Task: estimate the HSE06 result for HgGa2SiP4 (I-4).
Answer: total spin moment 0.00 μB/formula unit